Simulation summary

r²SCAN+U gives Ba2PtPuO6 in C2/m an energy above hull of 72 meV/atom, a states at Fermi level of 0.08 per eV per atom, an unenhanced Sommerfeld coefficient of 2.0 mJ/(mol K²), a density of 8.12 g/cm³ and a states at Fermi level with spin-orbit coupling of 0.11 per eV per atom.